First-principles data

According to DFT-LDA, V2S3Te [P3m1] has a magnetic moment per formula unit of 0.00 μB.
At the MS0 level, Pb2Cu2CoO2S2 [I4/mmm] (remark: doubtful: the cells may be in different spin or electronic states, so their differences needn't come from the stated change; another spin order may be lower) shows a net magnetic moment per f.u. of 2.22 μ_B.